Calculations on BiBS3 (space group R-3) with HSE06+D3 yield a conventional cell volume (hexagonal axes, Z = 6) of 646.5 Å³ and a volume per atom of 21.55 Å³.
Calculations on cubic SiAs2 with LAK yield a conventional cell volume (12 atoms) of 228.4 Å³ and a volume per atom of 19.03 Å³.
Calculations on monoclinic MoBiTlO6 (space group Cm) with r²SCAN+U yield a conventional cell volume of 270.5 Å³ and a number of atoms in the cell of 18.
With PBEsol, we obtain for orthorhombic LiO (space group Cmce) a conventional cell volume of 137.3 Å³ and a number of atoms in the cell of 16.
With r²SCAN+SOC, we obtain for rhombohedral In2Ga3N3Bi2 (space group R3m) a conventional cell volume (hexagonal axes, Z = 3) of 579.5 Å³.
Calculations on hexagonal Sn3NiRh2La3 (space group P-62m) with PET-OMat-S (machine-learned potential) yield a conventional cell volume of 206.4 Å³ and a number of formula units Z of 1.
Calculations on tetragonal Al2RhFe2 (space group I4/mmm) with r²SCAN yield a conventional cell volume (10 atoms) of 127.4 Å³.
Calculations on monoclinic C6H2Cl2O4 (space group P2_1/c) with r²SCAN+D3(BJ) yield a conventional cell volume of 339.9 Å³ and a number of formula units Z of 2.
Calculations on tetragonal CdCuAgSiTe4 (space group I-4) with HSE06 yield a conventional cell volume (Z = 2) of 478.9 Å³.
With PET-MAD-S 1.6 (machine-learned potential), we obtain for rhombohedral Al3Sc4N7 (space group R-3m) a conventional cell volume (hexagonal axes, 42 atoms) of 418.6 Å³.
Calculations on cubic Bi2Ag3Cs3 (space group I-43m) with r²SCAN+rVV10 yield a conventional cell volume (32 atoms) of 1212 Å³ and a volume per atom of 37.87 Å³.
Calculations on trigonal Mg2SrP2 (space group P-3m1) with MS2 yield a conventional cell volume (5 atoms) of 115.4 Å³.
Calculations on MgAl2ZrO6 (space group R32) with PBE yield a conventional cell volume (hexagonal axes, Z = 3) of 291.6 Å³ and a volume per atom of 9.720 Å³.
With HSE06, we obtain for rhombohedral V3Mg4O7 (space group R-3) a conventional cell volume (hexagonal axes) of 801.4 Å³, a number of atoms in the cell of 84 and a volume per atom of 9.540 Å³.
Calculations on hcp Hf (space group P63/mmc) with SevenNet-0 (machine-learned potential) yield a conventional cell volume of 44.97 Å³ and a number of atoms in the cell of 2.
Calculations on Cs3Pb2F7 (space group Pnma) with r²SCAN yield a conventional cell volume of 1133 Å³ and a number of atoms in the cell of 48.